1. a-Ti–W–Zr–O (27.6 at.% Ti, 2.6 at.% W, 2.3 at.% Zr and 67.5 at.% O): r²SCAN+rVV10 (remark: a learned potential made the glass) specific heat capacity in the harmonic approximation at 100 K 0.216 J/(g K), specific heat capacity in the harmonic approximation at 150 K 0.346 J/(g K), specific heat capacity in the harmonic approximation at 200 K 0.450 J/(g K), specific heat capacity in the harmonic approximation at 250 K 0.529 J/(g K), specific heat capacity in the harmonic approximation at 300 K 0.587 J/(g K), specific heat capacity in the harmonic approximation at 400 K 0.663 J/(g K)